Simulation summary

We ran HISS on W$_2$Mo$_2$NbCrC$_6$ (Cm, no. 8) (-3.6% biaxial strain in the (001) plane, other dimensions held) and found that its N(E) within ~0.4 eV of E$_F$ is 0.201 states/eV per atom, its strain energy is 88.58 meV atom⁻¹ and its mean biaxial stress (tension positive) is -42.76 GPa.
When GdPuO4 (I41/amd) is calculated with r2SCAN+U, the Gd 5d electron count per atom (filled states) is 1.1, the Gd 5d-band center vs. VBM (occupied states) is -3.24 eV, the Gd 4f electron count per atom (filled states) is 7.1, the Gd 4f-band center vs. VBM (occupied states) is -2.49 eV, the Pu 6d electron count per atom (filled states) is 1.4 and the Pu 6d-band center vs. VBM (occupied states) is -3.85 eV.
When CdCo2P2 (I4/mmm) is calculated with WC, the calculated energy band gap is 0.00 eV.
When a substitutional La impurity at the Ca site in CaGe$_2$O$_5$ (P-1, no. 2) (in the growth that favours it most) is calculated with r2SCAN with HSE06 band edges (remark: further charges may be stable), the formation energy (charge +1, Fermi level at VBM) is -2.76 eV and the formation energy (charge 0, Fermi level at VBM) is 1.82 eV.
When HfCu$_2$Zn$_3$ (P6$_3$/mmc, no. 194) is calculated with r2SCAN meta-GGA, the C$_{11}$ is 194 GPa, the C$_{12}$ is 98.9 GPa, the C$_{13}$ is 88.8 GPa, the C$_{33}$ is 194 GPa and the C$_{44}$ is 49.9 GPa.
We ran HSE06 hybrid DFT on a substitutional Ti impurity at the Ga site adjacent to an O self-interstitial in beta-gallium oxide and found that its binding energy E$_b$ (energy cost of separating the pair) for ($\mathrm{Ti_{Ga}}$–$\mathrm{O_{i}}$)$^{2+}$ formed from $\mathrm{Ti_{Ga}}^{+}$ + $\mathrm{O_{i}}^{+}$ is -0.50 eV, its binding energy E$_b$ (energy cost of separating the pair) for ($\mathrm{Ti_{Ga}}$–$\mathrm{O_{i}}$)$^{+}$ formed from $\mathrm{Ti_{Ga}}^{+}$ + $\mathrm{O_{i}}^{0}$ is 0.25 eV and its binding energy E$_b$ (energy cost of separating the pair) for ($\mathrm{Ti_{Ga}}$–$\mathrm{O_{i}}$)$^{-}$ formed from $\mathrm{Ti_{Ga}}^{+}$ + $\mathrm{O_{i}}^{2-}$ is 1.95 eV.
We ran r2SCAN meta-GGA on FeNiAl$_2$ (P4/mmm, no. 123) and found that its reflectance at 450 nm is 46 %, its reflectance at 550 nm is 52 %, its reflectance at 633 nm is 56 % and its reflectance at 650 nm is 57 %.
We ran r2SCAN meta-GGA on CsUO$_3$Cl (P2$_1$/m, no. 11) and found that its energy above hull (E$_{hull}$) is 0.0 meV atom⁻¹, its atomization energy per atom is 5.60 eV per atom, its D$_{calc}$ is 5.43 g cm⁻³ and its DFT+SOC formation energy is -2.956 eV per atom.
We ran MACE-MPA-0 (machine-learned potential) on La$_6$BiS$_{12}$ (R-3, no. 148) and found that its volume is 27.6 Å³ per atom.
We ran r2SCAN meta-GGA on cesium hexafluoroarsenate (CsAsF$_6$) (R-3, no. 148) and found that its vib. free energy (50 K) is 56 meV atom⁻¹, its vib. free energy (100 K) is 51 meV atom⁻¹, its vib. free energy (200 K) is 33 meV atom⁻¹, its vib. free energy (298 K) is 6 meV atom⁻¹, its vib. free energy (600 K) is -111 meV atom⁻¹ and its vib. free energy (1000 K) is -323 meV atom⁻¹.
We ran PET-OMat-S (machine-learned potential) on NaFe$_2$Sb$_2$ (I4/mmm, no. 139) (+0.8% uniaxial strain along [100]) and found that its volume is 21.2 Å³ per atom.
When La$_3$Al$_4$Si$_2$ (C2/m, no. 12) is calculated with r2SCAN meta-GGA, the interband contribution to ε$_2$ at 0.5 eV is 15, the interband contribution to ε$_2$ at 0.75 eV is 20, the interband contribution to ε$_2$ at 1 eV is 26, the interband contribution to ε$_2$ at 1.25 eV is 30, the interband contribution to ε$_2$ at 1.5 eV is 32 and the interband contribution to ε$_2$ at 2 eV is 15.
We ran r2SCAN with HSE06 band edges on the AlGaN$_2$(000-1)–Ti$_2$AlC interface (remark: this method failed its lab check) and found that its E$_c$ − E$_F$ at the interface is -0.02 eV and its E$_F$ − E$_v$ at the interface is 4.20 eV.
We ran r2SCAN meta-GGA on Sr$_2$Pt$_4$Zn$_3$Sn (P-4m2, no. 115) and found that its principal component of the electric field gradient at the strontium site is 1.57 ×10²¹ V/m², its η of the EFG at Sr is 0.73, its size of the Sr NMR quadrupolar coupling C$_Q$ is 11.6 MHz, its frequency of the uppermost Sr NQR line is 1.85 MHz, its principal component of the electric field gradient at the tin site is -5.37 ×10²¹ V/m² and its η of the EFG at Sn is 0.00.
When a Mn antisite on the Cr site in K$_3$MnCrO$_8$ (R3m, no. 160) (in equilibrium with the phases into which the crystal would decompose) is calculated with r2SCAN with HSE06 band edges (remark: further charges may be stable), the formation energy (charge +1, Fermi level at VBM) is -1.51 eV.
We ran r2SCAN meta-GGA on Sc$_4$InBiO (Cmcm, no. 63) and found that its average atomic basin volume of scandium from Bader analysis is 12.8 Å³, its average atomic basin volume of indium from Bader analysis is 39.9 Å³, its average atomic basin volume of bismuth from Bader analysis is 40.8 Å³ and its average atomic basin volume of oxygen from Bader analysis is 12.5 Å³.
We ran r2SCAN+U on Fe(PO$_4$)F (C2/c, no. 15) and found that its B/G is 0.92, its longitudinal elastic wave velocity (v$_l$) is 4.61 km s⁻¹, its transverse wave speed c$_T$ is 3.07 km s⁻¹, its Debye velocity is 3.36 km s⁻¹, its Debye temperature (Θ$_D$) is 435 K and its theoretical minimum κ$_L$ is 1.1 W/m-K.
We ran r2SCAN+rVV10 on the (311) facet of cubic boron arsenide (F-43m, no. 216) (remark: may be polar) and found that its surface energy σ is 2.14 J/m^2.
We ran DFT-LDA on CsCl-type CuZr and found that its volume is 16.3 Å³ per atom.
We ran r2SCAN meta-GGA on SnSi7N10 (Pc) and found that its average atomic basin volume of tin from Bader analysis is 25.7 Å³, its average atomic basin volume of silicon from Bader analysis is 3.2 Å³ and its average atomic basin volume of nitrogen from Bader analysis is 16.6 Å³.
When Zr$_5$Si$_4$ (P6$_3$/mcm, no. 193) is calculated with r2SCAN meta-GGA, the average atomic basin volume of zirconium from Bader analysis is 15.1 Å³ and the average atomic basin volume of silicon from Bader analysis is 22.5 Å³.
When RhPd$_8$Au$_2$ (C2/m, no. 12) is calculated with r2SCAN with spin–orbit coupling, the Au orbital moment for magnetization along the b axis is 0.041 μB.
We ran HSEsol on the (100) facet of Fr$_5$Br$_4$I (Immm, no. 71) (5.2 Å film) and found that its conduction band minimum below the vacuum level is 1.45 eV.
We ran r2SCAN meta-GGA on the Mössbauer hyperfine parameters of 119Sn in Ba$_2$SrPt$_4$Sn$_3$ (P-4m2, no. 115) and found that its mean isomer shift δ with respect to CaSnO$_3$ or SnO$_2$ is 1.77 mm/s.
When Ga on Sc's site in Sr2ScGaS5 (Cmc21) (in the growth that favours it most) is calculated with r2SCAN with HSE06 band edges, the formation energy for E$_F$ in the middle of the band gap is 0.86 eV.
We ran r2SCAN meta-GGA on Li$_{14}$Mn$_2$Se$_9$ (P-3, no. 147) and found that its maximum spin moment within an atomic sphere is 4.23 μB.
When KInS$_2$ (R-3m, no. 166) is calculated with r2SCAN meta-GGA, the r2SCAN band gap without spin-orbit coupling is 2.51 eV.
We ran Boltzmann equation in r2SCAN+rVV10 on Sn$_6$Ge$_7$Te$_{10}$S$_3$ (R3, no. 146) (temperature: 300) and found that its κ$_l$,avg (300 K, phonon BTE, r2SCAN) is 1.11 W/m-K, its lowest principal lattice thermal conductivity at 300 K from the phonon Boltzmann equation with r2SCAN force constants is 0.75 W/m-K, its ratio of κ$_L$ in the most conductive direction to that in the least conductive at 300 K (Boltzmann transport, r²SCAN) is 1.74 and its average frequency-normalised phonon linewidth at 300 K (Boltzmann transport, r2SCAN) is 3.40 %.
When MnGeO$_4$ (Cmmm, no. 65) is calculated with r2SCAN+U, the magnetic moment per atom is 0.00 μ_B/atom.
When an isolated Ru solute atom in full-Heusler Co$_2$FeAl is calculated with r2SCAN meta-GGA (remark: it replaces Co; with a chemical potential of -0.45 eV for the replaced atom), the solution energy referenced to the solute's elemental chemical potential is -0.28 eV.
When Ce on In's site in InAl3P4 (P-43m) is calculated with r2SCAN with HSE06 band edges, the trap level E$_t$ − E$_v$ (+/0) is 0.58 eV and the trap depth E$_c$ − E$_t$ (+/0) is 1.83 eV.
We ran r2SCAN+rVV10 with HSE06 band edges on PbFCl-type LaSF(001) grown on trigonal Te(10-10) and found that its E$_v$(LaSF) - E$_v$(Te) is -1.93 eV and its E$_c$(LaSF) - E$_c$(Te) is 0.0152 eV.